DFT results

GFN1-xTB (tight binding) gives a 2D sheet of MoS2 (strained +1.2% along both in-plane axes) an E_strain of 2.993 meV atom⁻¹ and an average in-plane stress (tensile positive) of 1.254 N/m.
SevenNet-0 (machine-learned potential) gives LaB6 in Pm-3m (+3% uniaxial strain along [001]) an E_strain of 7.961 meV atom⁻¹ and a uniaxial stress (tension positive) of 8.296 GPa.
PET-OMAD-S (machine-learned potential) gives PtPdZn2 in Pmmm (biaxially strained by +2% in the (001) plane) an E_strain of 9.150 meV atom⁻¹ and an average in-plane stress (σxx + σyy)/2 (tensile > 0) of 5.223 GPa.
WC predicts that Ba2OI2 in Cmmm (-2% uniaxial strain parallel to [010]) has an E_strain of 1.156 meV atom⁻¹ and a uniaxial stress (tension positive) of -0.552 GPa.